Calculated properties

Compound & Symmetry & Case & Functional & Remark & Result \\
\hline
ZnAlON & Pmc21 & Al_Zn center & r²SCAN with HSE06 band edges & - & (1+/0) thermodynamic transition level above the valence band edge 3.40 eV; (1+/0) thermodynamic transition level below the conduction band edge 0.05 eV \\
CaThV2O8 & C2/c & - & r²SCAN+U & - & net magnetization 0.00 Bohr magnetons per atom \\
InVO4 & Pnc2 & T = 300 K & DFT (r2SCAN) & - & κ_L ∥ a (within one 100 nm grain) 5.5 W/m·K; lattice contribution to the thermal conductivity along b within one grain of size 100 nm 3.9 W/m·K; lattice contribution to the thermal conductivity along c within one grain of size 100 nm 2.6 W/m·K \\
NaLi2P & Fm-3m & - & hybrid DFT (HSE06) & - & computed min. direct gap 3.286 eV \\
Fe14ZnGe & Cmmm & - & DFT (r2SCAN) & - & E_f -0.01 eV/atom \\
(103) EuRu2Si2 surface & I4/mmm & top layer Ru, then Si & DFT (r2SCAN) & - & workfunction 4.02 eV \\
triclinic WO3 & - & - & DFT (r2SCAN) & without LO-TO splitting & highest phonon wavenumber at q = 0 (without LO–TO splitting) 1074 cm-1 \\
YWB4 & Pbam & Si_B center, Wyckoff site 4h, x = 0.21, y = 0.81, z = 0.5, growth conditions giving the lowest defect formation energy & r²SCAN with HSE06 band edges & - & formation energy (charge +1, Fermi level at VBM) 0.74 eV; formation energy (charge 0, Fermi level at VBM) 1.16 eV \\
α-CuAlCl4 & - & - & DFT (r2SCAN) & - & vibrational free energy at 50 K 35 meV atom⁻¹; vibrational free energy at 100 K 30 meV atom⁻¹; vibrational free energy at 298 K -25 meV atom⁻¹; vibrational free energy at 600 K -165 meV atom⁻¹; vibrational free energy at 1000 K -409 meV atom⁻¹ \\
La4Pt3Ga16 & P4/mmm & - & DFT (r2SCAN) & - & color coordinate L* 82; CIELAB red-green coordinate a* 0.00; CIE 1976 b* coordinate 1; chroma in the CIE L*a*b* colour space 2 \\
BaSrMgS3 & Pnma & - & r²SCAN+rVV10 & - & vibrational free energy at 50 K 34 meV atom⁻¹; vibrational free energy at 100 K 30 meV atom⁻¹; vibrational free energy at 200 K 12 meV atom⁻¹; vibrational free energy at 298 K -17 meV atom⁻¹; vibrational free energy at 600 K -148 meV atom⁻¹; vibrational free energy at 1000 K -380 meV atom⁻¹ \\
Tl2PbHfS4 & C2/c & T = 300 K & r²SCAN+rVV10 & - & 100 × F_cubic/F_harmonic at classical thermal displacements 20; four-phonon percentage of the total scattering rate of heat-carrying phonons 17; percentage contribution of tunneling to thermal conductivity 22 \\
CaSnF6 & C2/m & - & DFT (PBEsol) & - & static relative permittivity 4.9 \\
Sc2RhZn3 & R-3m & - & DFT (r2SCAN) & - & avg. Bader vol. (Sc) 11.9 Å^3; avg. Bader vol. (Rh) 23.2 Å^3; avg. Bader vol. (Zn) 16.8 Å^3 \\
CaNb2O6 & P21/c & - & derived from a search for surface states (r²SCAN) & - & semi-local surface gap normalised to the bulk value, E_g,surf/E_g,bulk 87 % \\
InSbSeS2 & P21/m & - & r²SCAN+rVV10 & - & size of the Sb NMR quadrupolar coupling C_Q 263 MHz; highest Sb NQR frequency 70.4 MHz; principal EFG component V_zz at the Se site -25.0 ×10²¹ V/m²; selenium electric field gradient (EFG) asymmetry parameter 0.38 \\
SrZnO2 & Pnma & V_Sr (q = 0) center, μ_Sr at the Sr-rich limit & DFT (r2SCAN) & - & formation energy E_f 8.02 eV \\
P-6m2 MoP(10-11) on P-4m2 CdZnTe2(100) [zincblende (110)] & - & - & r²SCAN+rVV10 & this method failed a lab check: work of separation & work per unit area to separate the interface into two free surfaces 1.57 J/m^2 \\
Ti4TaWRe2Cd2 & P4mm & - & r²SCAN+rVV10 & - & ρ 11.49 g/cm3; ΔE vs. competing phases 56 meV atom⁻¹; cohesive energy 5.71 eV/atom; Fermi-level density of states 0.71 per eV per atom \\
Ga5AlP4Sb2 & Pmm2 & biaxial ε_∥ = +1.5%, (001) plane & hybrid DFT (HSE06) & - & lowest optical-branch frequency at the BZ center (negative for an imaginary mode) 56.35 cm-1 \\
LaYBi2 & R-3m & biaxial ε_∥ = -1%, (10-10) plane & rev-vdW-DF2 & - & computed E_gap 0.00 eV \\
ZnGa5O8 & F-43m & - & DFT (r2SCAN) & - & free-carrier plasma energy without interband screening 2.99 eV; lowest plasmon energy 1.90 eV; interband threshold energy E_ib 0.92 eV; width of the transparent region above the plasmon frequency 4.08 eV; solar absorptance of an opaque sample 72 %; luminous transmittance of a 10 nm thick film 94 % \\
CsIF2 & P63/mmc & - & DFT (r2SCAN) & - & elastic stiffness C11 19.4 GPa; elastic stiffness C12 11.3 GPa; elastic stiffness C13 10.6 GPa; elastic stiffness C33 14.4 GPa; elastic stiffness C44 0.0 GPa \\
ordered Ba0.5Sr0.5AgIn & P-3m1 & - & DFT (r2SCAN) & - & E_f -0.39 eV/atom \\